With r2SCAN+rVV10, we obtain for Ni2CsSe2 (I4/mmm) (remark: the magnetic order is undecided) a total magnetic moment of 2.43 μB/formula unit.